Simulation summary

Cs$_{2}$CdBr$_{2}$Cl$_{2}$ in I4/mmm, No. 139 was studied in r2SCAN+rVV10, where its unit cell volume equals 487.2 Å³ and its number of atoms in the cell equals 14.
Within PET-OMat-S (machine-learned potential), Y4GePTe2 in P2/m is found to have a unit cell volume (Z = 1) of 214.4 Å³.
Within r²SCAN, CsBaBi in P$\bar{6}$2m, No. 189 is found to have a unit-cell volume of 450.2 Å³ and a number of formula units Z of 3.
monoclinic BaBiO$_{3}$ in C2/m, No. 12 was studied in PET-OMat-S (machine-learned potential), where its cell volume V equals 344.9 Å³, its number of formula units Z equals 4 and its volume per atom equals 17.25 Å³.
MgCoPt2 in P4/mmm was studied in r²SCAN, where its volume of the unit cell (4 atoms) equals 57.60 Å³.
CdZr$_{3}$O in Cmcm, No. 63 was studied in PET-MAD-S 1.6 (machine-learned potential), where its cell volume equals 364.4 Å³ and its number of formula units Z equals 4.
Within r²SCAN, Li4Cr2Ti3O11 in C2/m is found to have a volume of the conventional unit cell of 388.8 Å³, a number of atoms in the cell of 40 and a volume per atom of 9.720 Å³.
Within r2SCAN+rVV10, cubic CaVO$_{3}$ is found to have a unit-cell volume (5 atoms) of 53.61 Å³.
ZrFe$_{3}$Si$_{2}$ in P6/mmm, No. 191 was studied in r²SCAN, where its unit cell volume (Z = 1) equals 81.24 Å³ and its volume per atom equals 13.54 Å³.
HgPbS in Pmn21 was studied in PBEsol, where its unit cell volume (6 atoms) equals 172.1 Å³.
NaPSe$_{2}$ in R3m, No. 160 was studied in PBEsol, where its cell volume (hexagonal axes, 12 atoms) equals 254.4 Å³.
RbPb2Cl5 in P21/c was studied in AM05, where its unit-cell volume (32 atoms) equals 930.2 Å³ and its volume per atom equals 29.07 Å³.
Cu3Au-type NaPb$_{3}$ was studied in PBE, where its unit cell volume (4 atoms) equals 120.6 Å³.
Within PBE, Ga$_{2}$PAs in P3m1, No. 156 is found to have a unit cell volume of 88.96 Å³ and a number of atoms in the cell of 4.
Within optPBE-vdW, As$_{4}$Te$_{5}$ in P2$_{1}$/m, No. 11 is found to have a unit cell volume (Z = 2) of 624.2 Å³.
BaCuGaP$_{2}$ in Cccm, No. 66 was studied in r²SCAN, where its volume of the unit cell equals 413.0 Å³ and its number of formula units Z equals 4.
Within PBEsol, LiAgPb$_{2}$I$_{6}$ in R3, No. 146 is found to have a conventional cell volume (hexagonal axes) of 1082 Å³, a number of atoms in the cell of 30 and a volume per atom of 36.07 Å³.
Within r2SCAN+rVV10, Rb$_{5}$TlS$_{4}$ in Pmmn, No. 59 is found to have a unit cell volume of 760.6 Å³, a number of atoms in the cell of 20 and a volume per atom of 38.03 Å³.
Within MACE-MPA-0 (machine-learned potential), CaRu$_{2}$S$_{5}$O in Cm, No. 8 (remark: doubtful: it relaxed to a cell whose proportions differ from the given one's by over 8%) is found to have a unit-cell volume of 322.0 Å³ and a number of formula units Z of 2.
2H β-GaSe was studied in rev-vdW-DF2, where its unit-cell volume (8 atoms) equals 200.2 Å³.
CaB2C6 in Fmm2 was studied in r²SCAN, where its unit-cell volume equals 411.5 Å³ and its number of formula units Z equals 4.
Within LDA, MoC$_{2}$ in P6$_{2}$22, No. 180 is found to have a unit cell volume of 75.74 Å³ and a number of atoms in the cell of 9.
BaIn4Bi2 in C2/m was studied in HSE06, where its unit cell volume (Z = 2) equals 447.3 Å³ and its volume per atom equals 31.95 Å³.
C49 ZrSi$_{2}$ was studied in r²SCAN, where its cell volume V (12 atoms) equals 201.0 Å³.